When Hf_Si in O0.6667Hf0.1667Si0.1667 glass (⟨…⟩ over sites) is calculated with hybrid DFT (HSE06) (remark: this method missed its lab check; a learned potential made the glass), the vertical trap level above the valence band edge for q = +1 → 0 is 2.46 eV and the E_CBM − ε_vert(+1→0) is 3.45 eV.
We ran DFT (r2SCAN) on a (100)-oriented tetragonal Ga5CoEr surface in P4/mmm, No. 123 (3 Ga termination above ErCoGa2) and found that its work function Φ is 4.66 eV.
When hexagonal ZnCu2La in P63/mmc, No. 194 is calculated with DFT (r2SCAN), the N(E_F) is 0.64 per eV per atom.
In the lab, Tl3U (Pm-3m) shows an ordered moment of 1.6 μB (AuCu3 type, for U, 4.2 K, neutron diffraction). When cubic Tl3U in Pm-3m, No. 221 is calculated with DFT-PBEsol, the near-Fermi-level density of states (DOS, window half-width ≈ 0.4 eV) is 1.622 states/eV per atom and the largest local magnetic moment (spin contribution) is 2.548 μ_B.
When trigonal ZnLi2Se2 in P3m1, No. 156 is calculated with r2SCAN+rVV10 shifted to the HSE06 gap, the RI (long-wavelength limit) is 2.34, the ε_inf is 5.48, the 589 nm refractive index is 2.48, the long-wavelength birefringence is 0.020, the optical birefringence at 589 nm is 0.022 and the photon energy at which the direct absorption coefficient reaches 1 μm⁻¹ is 2.62 eV.
When monoclinic SnCu2S2 in Pm, No. 6 is calculated with DFT (r2SCAN), the stiffness matrix element C44 is 10.8 GPa, the stiffness matrix element C55 is 20.5 GPa, the stiffness matrix element C66 is 9.6 GPa, the stiffness matrix element C15 is 0.0 GPa, the stiffness matrix element C25 is -2.4 GPa and the stiffness matrix element C35 is -4.5 GPa.
When monoclinic KCmW2O8 in C2/c, No. 15 is calculated with DFT (r2SCAN), the size of the spin moment μ_S per curium atom with spin-orbit interaction included is 6.23 μ_B.
We ran r2SCAN+D3(BJ)-ATM on a (001)-oriented tetragonal CuAu surface in I41/amd, No. 141 (12.0 Å thin film) and found that its work function Φ is 4.81 eV.
We ran r2SCAN+rVV10 on Cs2Pd3Se4 in Fmmm and found that its electron density-of-states effective mass is 2.6 m₀, its effective density of states for electrons at T = 300 K is 1.1e+20 cm⁻³, its E_CB2 − E_CB1 is 0.28 eV, its m_h* is 1.9 m₀, its m*_DOS,h is 4.0 m₀ and its effective valence band density of states (300 K) is 2e+20 cm⁻³.
We ran r2SCAN+rVV10 on Rb2PtS2 in Immm (at 300 K) and found that its size of cubic forces relative to harmonic forces in per cent for classical thermal motion is 20, its percentage share of four-phonon interactions in the scattering of heat-conducting phonons is 10 and its percent of lattice heat conduction due to interband phonon tunneling is 2.
When N_i in elemental silicon is calculated with r2SCAN with HSE06 band edges, the unpaired-spin count for q = +1 is 0.00, the unpaired-spin count for q = 0 is 1 and the unpaired-spin count for q = -1 is 0.00.
When orthorhombic Ag3Pd in Pmmn, No. 59 is calculated with DFT (r2SCAN), the palladium 4d density of states at the Fermi energy per eV per palladium atom is 0.21 and the silver 4d density of states at the Fermi energy per eV per silver atom is 0.041.